Calculated properties

At the PET-OMAD-S (machine-learned potential) level, Au₂AgZn in P4/mmm, no. 123 (at 8 GPa) shows a lowest Γ-point phonon frequency excluding acoustic modes (imaginary reported as negative) of 71.58 cm⁻¹.